DFT results

La4Co2Pd [No. 122] was studied in DFT (r2SCAN), where its mean Bader basin volume (La) equals 24.5 Å³, its mean Bader basin volume (Co) equals 24.4 Å³ and its mean Bader basin volume (Pd) equals 28.7 Å³.

Within hybrid DFT (HSE06), NiZr4(PO4)6 [No. 7] is found to have a sizes of the largest moments within atomic spheres (Ni) of 1.70 μB.

CsYS2O8 [No. 164] was studied in DFT (r2SCAN), where its lowest optical phonon at the zone centre (negative if imaginary) equals -56.33 cm⁻¹, its mean electronic relative permittivity equals 2.318, its long-wavelength refractive index (mean over directions) equals 1.523 and its birefringence (extraordinary less ordinary index) equals -0.017.

Within DFT (r2SCAN), Co2AlSi2 [No. 164] is found to have a rms displacement along one axis at 0 K (Co) of 0.037 Å, a rms displacement along one axis at 0 K (Al) of 0.048 Å and a rms displacement along one axis at 0 K (Si) of 0.047 Å.

Ru3Ir2Co5 [P3m1] was studied in vdW-DF-cx, where its density of states within about 0.2 eV of the Fermi level equals 1.091 states/eV per atom, its spin polarisation near the Fermi level equals 2.15 % and its largest spin moment on one atom equals 1.598 μB.

Y3CrSe6 [No. 58] was studied in DFT (r2SCAN), where its net moment equals 0.30 μB/atom.

Within r2SCAN+rVV10, a film of fcc Au(100) on orthorhombic SrZrO3(010) is found to have a shortest distance across of 2.34 Å and an interface dipole of 1.32 eV.

USbAs [P4/nmm] was studied in DFT (r2SCAN), where its states at the Fermi level equals 0.29 per eV per atom.

Within DFT (PBEsol), Li2PdGe [No. 216] is found to have a bulk modulus of 84 GPa.

Within DFT (r2SCAN), Ba2CuF6 [No. 64] is found to have a thermal pressure at 300 K (a) of 3.6 MPa/K, a thermal pressure at 300 K (b) of 5.1 MPa/K and a thermal pressure at 300 K (c) of 4.7 MPa/K.

Nd7Pt3 [No. 186] was studied in DFT (r2SCAN), where its states at Fermi level with spin-orbit coupling equals 1.14 per eV per atom.

Within DFT (r2SCAN), BaZnOSe [No. 156] is found to have an electron density of states mass of 0.24 m_e, an effective density of conduction states at 300 K of 3e+18 per cm³, a distance to the next conduction band of 1.90 eV, a hole mass of 0.80 m_e, a hole density of states mass of 1.8 m_e and an effective density of valence states at 300 K of 5.9e+19 per cm³.

ordered Cs0.2K0.8Cl [No. 71] was studied in r2SCAN with spin–orbit coupling, where its valence spin splitting equals 0.00 meV, its valence spin splitting coefficient α equals 0.00 eV Å, its conduction spin splitting equals 0.00 meV and its conduction spin splitting coefficient α equals 0.00 eV Å.

Neutral Zr_i in ZrTaV2Ge2 [No. 99] (24-atom cell) was studied in DFT (r2SCAN), where its density of states within about 0.4 eV of the Fermi level equals 0.547 states/eV per atom.

Within r2SCAN, with independent particles, orthorhombic MnCoSi [No. 62] is found to have a film's extinction coefficient k at 365 nm of 2.43 and a film's refractive index n at 365 nm of 2.34.

Ba2MgFe2B2P4O18 [No. 1] was studied in r2SCAN+U, where its electrons per atom (filled shells, Ba 5p) equals 6.0, its band centre from the valence band top (filled shells, Ba 5p) equals -12.31 eV, its electrons per atom (filled shells, Fe 3d) equals 6.1, its band centre from the valence band top (filled shells, Fe 3d) equals -3.38 eV, its electrons per atom (filled shells, B 2p) equals 1.1 and its band centre from the valence band top (filled shells, B 2p) equals -7.98 eV.

Within DFT (r2SCAN), La3Pd2Sn4 [No. 12] is found to have a colour CIELAB (L*) of 72, a colour CIELAB (a*) of 1, a colour CIELAB (b*) of 1 and a colour CIELAB (C*) of 2.

Pd5Sn [No. 5] was studied in hybrid DFT (HSE06), where its lowest optical phonon at the zone centre (negative if imaginary) equals 65.86 cm⁻¹.

YSc3O6 [No. 11] was studied in DFT (r2SCAN), where its depth of the self-trapped hole's level equals 1.44 eV, its hole self-trapping energy equals 0.32 eV and its depth of the level of a hole self-trapped on O equals 1.44 eV.

K2H2Po [No. 15] was studied in r2SCAN+rVV10, where its electron mass (along c) equals 0.67 m_e, its electron mass (along b) equals 0.83 m_e and its electron mass (normal to the bc plane) equals 2.3 m_e.

Within r2SCAN with HSE06 band edges, Pb on Bi's site in Bi2Ge3O9 [P63/m] (in the growth that favours it most) is found to have a formation energy with Fermi level at valence band top (charge +1) of 0.74 eV, a formation energy with Fermi level at valence band top (charge 0) of 1.40 eV and a formation energy with Fermi level at valence band top (charge -1) of 2.62 eV.

a (110)-oriented Sc2S surface [No. 129] (10.2 Å film) was studied in DFT (r2SCAN), where its work function equals 3.08 eV.

A two-dimensional structure of SnPt3S2Se6 [No. 6] (1 layer) was studied in rVV10 (remark: doubtful), where its surface ionization energy equals 5.74 eV.

Sc2SSeTe [No. 11] was studied in rVV10, where its volume equals 26.1 Å³/atom.

Rb2AuGaCl6 [P1] was studied in r2SCAN+rVV10, where its field gradient Vzz (Ga) equals 3.44 ×10²¹ V/m², its field gradient's asymmetry (Ga) equals 0.17, its quadrupole coupling size (Ga) equals 14.2 MHz and its highest NQR line (Ga) equals 7.15 MHz.

Within DFT (r2SCAN), Y2Zn16In [No. 160] is found to have a shear modulus of 61.6 GPa, a Young's modulus of 151 GPa, a Poisson ratio of 0.23, a density of 7.36 g/cm³, a hydrostatic bulk modulus of 92.6 GPa and a universal anisotropy index of 0.01.

MgV3O8 [P21/c] was studied in r2SCAN+U, where its volume equals 12.4 Å³/atom.

The XPS Se 3d signal of ordered Mg0.25Zn0.75Se [No. 215] (reference: 2H-NbSe2, in space group 194) was studied in DFT (r2SCAN), where its binding energy from the valence band top equals 53.18 eV, its binding energy shift equals 0.08 eV, its initial state part of the shift equals -0.82 eV and its screening part of the shift equals 0.89 eV.

Ba(AsF6)F [No. 2] was studied in DFT (r2SCAN), where its elastic constant (C44) equals 16.6 GPa, its elastic constant (C55) equals 14.0 GPa, its elastic constant (C66) equals 11.6 GPa, its elastic constant (C14) equals 0.3 GPa, its elastic constant (C15) equals -1.8 GPa and its elastic constant (C16) equals -3.1 GPa.

Within PBEsol+DMFT at 600 K, V2WO6 [P42/mnm] (double counting: following, bands: pbesol, kelvin: 600) is found to have a magnetic ions' share of the states at the poorer edge of the gap by DMFT, taken as 0 if there is no gap or a wide band sets it of 65 %.

Hf2FeCo2IrAl2 [No. 115] was studied in DFT (r2SCAN), where its volume equals 14.2 Å³/atom.

a film of tetragonal CuInS2(110) on cubic Si(110) was studied in r2SCAN+rVV10, where its work of separation equals 2.20 J/m², its shortest distance across equals 2.23 Å and its interface dipole equals -0.233 eV.